Calculated properties

DFT (r2SCAN) predicts that the (0001) face of Ta2Fe3Ge (R-3m, No. 166) has a γ_surf of 2.6 J m⁻².
DFT (r2SCAN) gives the (011) surface of Cu2GeSeS2 (Imm2) a γ_surf of 0.4 J m⁻².